Simulation summary

crystal; symmetry; functional; result
monoclinic Ca₂RhNbO₆; P2₁/c; r²SCAN; "elastic tensor component C44 84.1 GPa; elastic tensor component C55 67.2 GPa; elastic tensor component C66 125 GPa; elastic tensor component C15 -4.3 GPa; elastic tensor component C25 -9.9 GPa; elastic tensor component C35 24.6 GPa"
Cd4TeSeS2; I-42m; r2SCAN+rVV10 and r2SCAN; "elastic tensor component C11 66.6 GPa; elastic tensor component C12 49.7 GPa; elastic tensor component C13 49.3 GPa; elastic tensor component C33 64.5 GPa; elastic tensor component C44 20.8 GPa; elastic tensor component C66 22.6 GPa"
monoclinic SiP₂O₇ (silicon pyrophosphate); P2₁/c; r²SCAN; "elastic tensor component C44 115 GPa; elastic tensor component C55 156 GPa; elastic tensor component C66 123 GPa; elastic tensor component C15 -14.4 GPa; elastic tensor component C25 -22.3 GPa; elastic tensor component C35 -31.7 GPa"
rhombohedral Ba₄In₃; R3̄; r²SCAN; "elastic tensor component C11 35.0 GPa; elastic tensor component C12 18.5 GPa; elastic tensor component C13 12.1 GPa; elastic tensor component C33 41.9 GPa; elastic tensor component C44 10.6 GPa; elastic tensor component C14 -3.7 GPa"
tetragonal La₃Ni₂O₇ (bilayer lanthanum nickelate); I4/mmm; r2SCAN+U; "elastic tensor component C11 309 GPa; elastic tensor component C12 81.7 GPa; elastic tensor component C13 128 GPa; elastic tensor component C33 267 GPa; elastic tensor component C44 82.5 GPa; elastic tensor component C66 73.5 GPa"
monoclinic C₉H₁₄Br₂N₄; P2₁/m; r2SCAN+rVV10; elastic tensor component C46 0.8 GPa
monoclinic Cu₂Ti₃O₈; C2/m; r²SCAN; "elastic tensor component C11 175 GPa; elastic tensor component C12 69.4 GPa; elastic tensor component C13 85.0 GPa; elastic tensor component C22 384 GPa; elastic tensor component C23 122 GPa; elastic tensor component C33 278 GPa"
orthorhombic SbOF₃; P2₁2₁2₁; r²SCAN; "elastic tensor component C11 64.6 GPa; elastic tensor component C12 29.5 GPa; elastic tensor component C13 28.2 GPa; elastic tensor component C22 77.0 GPa; elastic tensor component C23 37.0 GPa; elastic tensor component C33 97.3 GPa"
cubic IrPtCuGa; F4̄3m; r²SCAN; "elastic tensor component C11 284 GPa; elastic tensor component C12 212 GPa; elastic tensor component C44 113 GPa"
tetragonal PtSi (platinum silicide); P4/nmm; r²SCAN; "elastic tensor component C11 251 GPa; elastic tensor component C12 161 GPa; elastic tensor component C13 134 GPa; elastic tensor component C33 442 GPa; elastic tensor component C44 106 GPa; elastic tensor component C66 106 GPa"
monoclinic BaZnVF₇; P2₁/c; r2SCAN+U; "elastic tensor component C44 30.6 GPa; elastic tensor component C55 31.7 GPa; elastic tensor component C66 34.3 GPa; elastic tensor component C15 8.1 GPa; elastic tensor component C25 -4.6 GPa; elastic tensor component C35 6.3 GPa"
monoclinic CaMo₂O₂(PO₄)₂; C2/c; r2SCAN+U; "elastic tensor component C11 194 GPa; elastic tensor component C12 97.7 GPa; elastic tensor component C13 70.5 GPa; elastic tensor component C22 239 GPa; elastic tensor component C23 75.2 GPa; elastic tensor component C33 204 GPa"